W2Mo5 [C2/m]; r²SCAN; permittivity at 633 nm (ε1): 4.2; permittivity at 633 nm (ε2): 30
Na4Ga3Si3O12Cl [P-43n]; r²SCAN (remark: signs depend on the cell's orientation); Pockels coefficient (r41): -0.75 pm/V
tetragonal intermetallic AgCu8 [I4/mmm]; optB88-vdW (remark: doubtful: it includes the strain energy of another functional's geometry); formation energy: 0.04 eV/atom
monoclinic Rh4Ge3As [Pm]; r²SCAN; states at the Fermi level: 0.27 per eV per atom
Cs2NaNpBr6 [Fm-3m]; r²SCAN+rVV10; energy above hull: 17 meV/atom; cohesive energy: 3.63 eV/atom; density: 4.52 g/cm³; formation energy with spin-orbit coupling: -1.960 eV/atom
Ti4Ta2C5 [C2/m], interstitial P; r²SCAN; binding energy of one added P atom: -0.29 eV; volume that one added P atom takes up: 11.4 Å³; change of the cell's net moment with one P atom added: 0.00 μB
Mn3Ga2O8 [C2/m]; r²SCAN+U; rms displacement at 298 K (Mn, a): 0.079 Å; rms displacement at 298 K (Mn, b): 0.056 Å; rms displacement at 298 K (Mn, c): 0.068 Å; rms displacement at 298 K (Ga, a): 0.066 Å; rms displacement at 298 K (Ga, b): 0.060 Å; rms displacement at 298 K (Ga, c): 0.073 Å
triclinic C7H4N2F2 [P-1]; r²SCAN+rVV10 shifted to the HSE06 gap; refractive index at long wavelengths: 1.71; electronic permittivity: 2.91; refractive index at 589 nm: 1.74; birefringence at long wavelengths: 0.452; birefringence at 589 nm: 0.497; Abbe number: 27
B7Fe61P23Ti9 metallic glass; r²SCAN (remark: a learned potential made the glass); density: 6.51 g/cm³
tetragonal intermetallic BaMg6In2 [P4/mmm]; r²SCAN; nearest neighbours (Mg–In): 2.92 Å; nearest neighbours (Mg–Mg): 3.14 Å; nearest neighbours (Ba–In): 3.74 Å
hexagonal Ta3AlC2(0001) on C49 ZrSi2(010); r²SCAN+rVV10; work of separation: 5.33 J/m²; shortest distance across: 2.60 Å; contact potential: -0.36 eV
BaMg(CO3)2 [R-3c], electrons; HSE06 + SOC; highest power factor over relaxation time (with a coefficient of at least 100 microvolt per K, 300 K): 6.3 ×10¹⁰ W/(m K² s)
Mg2Mn2Ta2O9 [P-3c1]; r²SCAN+U shifted to the HSE06 gap; refractive index at 589 nm (across c): 2.06; refractive index at 589 nm (along c): 2.00
rhombohedral tantalum niobium tungsten carbide (TaNbW2C3) [R3m]; r²SCAN+SOC; density of states within about 0.2 eV of the Fermi level: 0.428 states/eV per atom
GdScO3 [P63cm]; r²SCAN; shear modulus: 73 GPa; Young's modulus: 189 GPa
hexagonal magnesium gold aluminum silicide (Mg3AuAl3Si2) [P-62m]; r²SCAN (remark: metallic, and in good metals electrons carry most of the heat); electronic thermal conductivity by Wiedemann Franz at 300 K: 33 W/(m K); bulk over shear modulus: 1.71; longitudinal sound speed: 6.06 km/s; transverse sound speed: 3.47 km/s; mean sound speed: 3.86 km/s; Debye temperature: 442 K; minimum lattice thermal conductivity: 1.1 W/(m K)
CuAu-type In0.5Ga0.5As, pair made of Ga-site Si and a H interstitial, ordered mixed crystal; r²SCAN (remark: Si_Ga–H_i(+2) can rearrange into a lower defect); binding energy (positive if they attract) (Si_Ga(+1) + H_i(+1) → Si_Ga–H_i(+2)): -0.20 eV
orthorhombic intermetallic Tc6Co5Ga [Pmma]; r²SCAN; bulk modulus: 232 GPa
LiBaAlAs2 [C2/m]; r²SCAN shifted to the HSE06 gap; calculated onset above band gap: 0.18 eV; onset of direct absorption at 10 per μm: 2.59 eV; direct absorption at 589 nm: 3.8 per μm; efficiency of an ideal solar cell 0.5 μm thick by direct absorption: 25.7 %
NaLaMgTeO6 [P21/m], O vacancy, site 2e at 0.81 0.25 0.99, in the growth that favours it most; r²SCAN with HSE06 band edges (remark: further charges may be stable; By its imaginary polar vibration the perfect crystal would distort at 0 K, and these numbers are for the undistorted form); formation energy with Fermi level in mid gap: 1.40 eV
Tl2CaCl3F [Immm]; r²SCAN+rVV10; calculated band gap: 3.43 eV
rhombohedral ordered CaTe0.5Se0.5 [R-3m]; HSE06; calculated least direct gap: 3.28 eV
monoclinic intermetallic TiAl5 [P2/m], spin-orbit: if heavy; r²SCAN with the coupling to phonons; Sommerfeld coefficient γ in r2SCAN, with any correction for spin-orbit coupling: 8.23 mJ/(mol K²)
cubic copper silicide (Cu7Si) [Fm-3m]; r²SCAN; highest phonon energy: 36 meV
trigonal TlNO2 [P3121]; r²SCAN; energy above hull: 143 meV/atom; cohesive energy: 3.57 eV/atom; density: 6.34 g/cm³; formation energy with spin-orbit coupling: -0.388 eV/atom; vs experiment: TlNO2 (Pm-3m): density = 5.7 g/cm³ (298 K); TlNO2 (cubic, Pm-3m): formation enthalpy = -142 kJ/mol (298 K)
hexagonal Zr6GeSb2 [P-62m]; r²SCAN; states at Fermi level with spin-orbit coupling: 0.30 per eV per atom
hexagonal SrZnOSe [P63mc]; Boltzmann equation in r²SCAN; ratio of the best direction's lattice thermal conductivity to the worst's at 300 K by the Boltzmann equation in r2SCAN: 1.77; lattice thermal conductivity in its worst direction at 300 K by the Boltzmann equation in r2SCAN: 3.22 W/(m K); mean width of the phonons, as a share of their frequency, in r2SCAN at 300 K: 1.4 %; mean lattice thermal conductivity at 300 K by the Boltzmann equation in r2SCAN: 4.86 W/(m K)
tetragonal thorium titanium oxide (ThTiO4) [I41/a]; r²SCAN; formation energy: -3.75 eV/atom
CrFeH [Pmma]; r²SCAN; density of states within about 0.2 eV of the Fermi level: 0.727 states/eV per atom
monoclinic NiGa2TeO6 [C2/c]; r²SCAN+U; rms displacement along one axis at 298 K (Ni): 0.074 Å; rms displacement along one axis at 298 K (Ga): 0.073 Å; rms displacement along one axis at 298 K (Te): 0.069 Å; rms displacement along one axis at 298 K (O): 0.087 Å
hexagonal intermetallic SrIn4Sn [P6/mmm]; r²SCAN; plasma frequency: 5.67 eV; rms Fermi velocity: 9.45 ×10⁵ m/s; resistivity times mean free path: 15.2 ×10⁻¹⁶ Ω m²; lowest plasma frequency: 3.91 eV; highest plasma frequency: 6.37 eV; resistivity times mean free path along best axis: 12.7 ×10⁻¹⁶ Ω m²
tetragonal terbium ruthenium phosphide (TbRu2P2) [I4/mmm], (100) surface, film thickness 6.0 Å; PBEsol; surface energy: 2.16 J/m2